With r2SCAN with HSE06 band edges, we obtain for N incorporated on the Se sublattice (N_Se) in orthorhombic CoPSe in Pbca, no. 61 (remark: further charges may be stable) an emission FWHM at 300 K for electron capture in charge state 0 of 0.27 eV.

Calculations on N on O's site in rock-salt SrO in Fm-3m with r2SCAN with HSE06 band edges yield a FWHM at 300 K of the luminescence from hole capture by a centre of charge -1 of 0.53 eV.